DFT results

Li2O in P4/nmm
functional: r²SCAN
mass per unit volume: 2.10 g cm⁻³
E_hull (compound itself excluded from the hull): 128 meV atom⁻¹
cohesive energy: 3.85 eV per atom
observed: Li2O (Fm-3m): density 2.013 g/cm³ (given as specific gravity), cohesive energy 4.01 eV per atom (heats of formation)